According to r2SCAN meta-GGA, Fe4Ni15Ir (P4/mmm) has a unit cell volume of 220.4 Å³ and a number of atoms in the cell of 20.